First-principles data

Cs2CaH2F2 (I4/mmm); DFT (r2SCAN); average volume per atom 23 Å³ per atom
FrSb (P212121); r²SCAN+rVV10; average volume per atom 48 Å³ per atom
Sc4Zr2Sn3N3 (C2/c); DFT (r2SCAN); shortest Sc–N bond length 2.23 Å; shortest Zr–N bond length 2.24 Å; shortest Sc–Sn bond length 3.08 Å
La2ScP3 (P-3m1); DFT (r2SCAN); orbital-resolved DOS at E_F for La 5d (eV⁻¹ per La atom) 0.064; orbital-resolved DOS at E_F for La 4f (eV⁻¹ per La atom) 0.014; orbital-resolved DOS at E_F for Sc 3d (eV⁻¹ per Sc atom) 0.049; orbital-resolved DOS at E_F for P 3p (eV⁻¹ per P atom) 0.052
Hg2Zn2S3Te (P3m1); PET-OMAD-S (machine-learned potential); lowest q = 0 optical phonon frequency ν_opt (minus sign if imaginary) 20.34 1/cm
Cd2SnGeP4 (I-4), (100) plane strained biaxially by +3.6%, remaining dimensions unchanged; DFT-PBEsol; lowest q = 0 optical phonon frequency ν_opt (minus sign if imaginary) 62.61 1/cm
Ba2NiRuTe6 (P-6m2); DFT (r2SCAN); density 6.65 g/cm³; energy relative to competing phases 412 meV per atom; energy of cohesion 3.49 eV per atom; electronic density of states at the Fermi level N(E_F) 0.49 per eV per atom
BeZnGe2As4 (I-4); hybrid DFT (HSE06); electronic contribution to the dielectric constant 11.2; refractive index 3.35; birefringence 0.032; R (below E_g) 0.292; electronic polarisability 31.2 Å³ per formula unit
AlGeTe3 (P-31m), hole transport; HSE06 + SOC; maximum PF/τ at 300 K 17 ×10¹⁰ W/(m K² s); maximum PF/τ at 600 K 40 ×10¹⁰ W/(m K² s); maximum PF/τ at 900 K 60 ×10¹⁰ W/(m K² s)
UCo2Ge2 (I4/mmm); DFT (r2SCAN); absorptive part of the interband relative permittivity at 3 eV 9.2; absorptive part of the interband relative permittivity at 5 eV 11
MgYScHfO6 (R3); DFT-PBEsol; direction-averaged optical dielectric constant 4.328; polarization-averaged long-wavelength refractive index 2.080; n_e − n_o -0.045
MgPt3O6 (Cmmm); DFT (r2SCAN); root-mean-square displacement of magnesium atoms along a at 298 K 0.110 Å; rms vibrational amplitude of Mg in the b direction at 298 K 0.083 Å; r.m.s. amplitude of thermal vibration of Mg along the c-axis at T = 298 K 0.072 Å; root-mean-square displacement of platinum atoms along a at 298 K 0.048 Å; rms vibrational amplitude of Pt in the b direction at 298 K 0.050 Å; r.m.s. amplitude of thermal vibration of Pt along the c-axis at T = 298 K 0.052 Å
AlP (Fd-3); DFT (r2SCAN); density 1.41 g/cm³; energy relative to competing phases 356 meV per atom; energy of cohesion 3.89 eV per atom; vs experiment: AlP (F-43m): density = 2.38 g/cm³ (298 K), cohesive energy = 4.26 eV per atom (bulk 3D crystal)
ScPtPdCu (Pmmm); rMS-RPBEl; D(E) averaged from about 0.2 eV below to about 0.2 eV above E_F 0.186 states/eV per atom; mean Fermi velocity ⟨v_F⟩ 4.705 10⁵ m/s
AgCuF3 (C2/c); DFT (r2SCAN) (remark: without LO-TO splitting); maximum zone-center phonon frequency (no LO-TO splitting) 494 1/cm
MnCo3 (I4/mmm); DFT-PBEsol (remark: doubtful; without LO-TO splitting); maximum zone-center phonon frequency (no LO-TO splitting) 263 1/cm